[PET-OMat-S (machine-learned potential)] Sc2 Te1 [I4/mmm]: lowest zone-centre optic mode frequency (negative when imaginary) = 82.20 cm^-1
[r2SCAN+U+rVV10] Fe2InI6Cl2 [P1]: electron m* (∥ b) = 1.6 m₀, effective mass of conduction electrons along a direction inclined 3° to the reciprocal lattice vector a* = 44 m₀
[r2SCAN] Ge1 Mn1 Pt3 [P1̄]: worst-axis resistivity scaling figure of merit ρ0 × λ = 30.4 ×10⁻¹⁶ Ω m²
[HSEsol+SOC] Ga1 La3 Si1(010) [P2₁/m], slab thickness = 7.3 Å: calculated bandgap = 0.00 eV
[r2SCAN] KPaO2Se [P4mm]: in-plane (ab) electron effective mass = 12 m₀, c-axis electron effective mass = 28 m₀
[TM] N2 O1 Sr3 Zn1 [P4/mmm]: mh* (harmonic average over directions) = 0.665 m₀
[r2SCAN shifted to the HSE06 gap] CaTi2TeO8 [C2/m]: energy at which direct absorption first reaches 1 per micrometre = 4.55 eV, calculated absorption onset energy minus bandgap = 0.86 eV, energy at which direct absorption first reaches 10 per micrometre = 4.94 eV, α_dir(589 nm) = 0.00 per μm, ideal solar cell efficiency η (thickness L = 0.5 μm, direct absorption) = 0.0 %
[r2SCAN+U] Mg2 Ni1 O4 [Imma]: wavenumber of the most intense infrared band = 471 cm^-1, integrated intensity of the strongest infrared absorption band = 1028 km/mol, sum of IR intensities = 3862 km/mol, highest infrared-active longitudinal optical mode frequency = 758 cm^-1